Calculated properties

GaGeTe (No. 12) was studied in rev-vdW-DF2, where its volume of the unit cell equals 338.8 Å³, its number of formula units Z equals 4 and its volume per atom equals 28.24 Å³. MgHg3S2Te2 (No. 6) was studied in HISS+SOC, where its volume of the unit cell equals 232.2 Å³, its number of formula units Z equals 1 and its volume per atom equals 29.03 Å³. Within r2SCAN, Cs2NaAlI6 (P-3m1) is found to have a volume of the unit cell of 438.6 Å³ and a number of atoms in the cell of 10. Within MACE-MPA-0+D3(BJ) (machine-learned potential), Hf2TiSnO8 (P2) is found to have a volume of the unit cell of 160.5 Å³ and a number of atoms in the cell of 12. Within HSE06, chalcostibite CuSbS2 is found to have a volume of the unit cell (Z = 4) of 337.0 Å³. Lu8Si4O19(O2) (No. 1) was studied in r2SCAN, where its volume of the unit cell equals 417.8 Å³ and its number of formula units Z equals 1. Within PET-MAD-S 1.6+D3(BJ) (machine-learned potential), H4AlNF4 (No. 140) is found to have a volume of the unit cell of 320.4 Å³ and a number of formula units Z of 4. Within r²SCAN+rVV10, AlPO4 (No. 82) is found to have a volume of the unit cell (12 atoms) of 177.6 Å³ and a volume per atom of 14.80 Å³. Within PET-OMAD-S (machine-learned potential), ZrIr4Sn6 (No. 121) is found to have a volume of the unit cell (22 atoms) of 457.3 Å³ and a volume per atom of 20.79 Å³. AgTi(SO4)2 (No. 12) was studied in r²SCAN+U, where its volume of the unit cell equals 315.6 Å³, its number of atoms in the cell equals 24 and its volume per atom equals 13.15 Å³. Rb3ClBr2 (No. 164) was studied in SCAN, where its volume of the unit cell equals 234.4 Å³ and its number of atoms in the cell equals 6. Within r2SCAN, SnGeS4 (Cmmm) is found to have a volume of the unit cell of 260.4 Å³ and a number of atoms in the cell of 12. TaP (I41md) was studied in SCAN, where its volume of the unit cell (8 atoms) equals 124.0 Å³. SrAu2Ga2Sn (No. 164) was studied in PET-OMat-S (machine-learned potential), where its volume of the unit cell (6 atoms) equals 138.6 Å³. MgZn4O5 (R3m) was studied in MACE-MPA-0+D3(BJ) (machine-learned potential), where its volume of the unit cell (hexagonal axes) equals 363.3 Å³, its number of formula units Z equals 3 and its volume per atom equals 12.11 Å³. Cu2SSe (No. 156) was studied in MACE-MPA-0 (machine-learned potential), where its volume of the unit cell equals 224.5 Å³ and its number of formula units Z equals 3. Within r²SCAN+SOC, SrIn2I4 (No. 12) is found to have a volume of the unit cell (Z = 2) of 621.2 Å³ and a volume per atom of 44.37 Å³. Within PET-MAD-S 1.6 (machine-learned potential), ordered Cd0.4Zn0.6Se (No. 160) is found to have a volume of the unit cell (hexagonal axes, 30 atoms) of 752.1 Å³. Within PBEsol, LiPtAl2 (Fm-3m) is found to have a volume of the unit cell (Z = 4) of 220.0 Å³. Na2Hg (No. 140) was studied in MACE-MPA-0 (machine-learned potential), where its volume of the unit cell (12 atoms) equals 369.1 Å³ and its volume per atom equals 30.76 Å³. Er3Mn4Co5Pb6 (No. 65) was studied in PBE, where its volume of the unit cell equals 737.3 Å³ and its number of atoms in the cell equals 36. W5MoN6 (No. 187) was studied in LDA, where its volume of the unit cell (12 atoms) equals 119.2 Å³. Ni2GaSb (No. 187) was studied in r2SCAN, where its volume of the unit cell equals 62.01 Å³ and its number of atoms in the cell equals 4. Na7O2Cl3 (No. 71) was studied in r2SCAN, where its volume of the unit cell equals 446.2 Å³ and its number of formula units Z equals 2.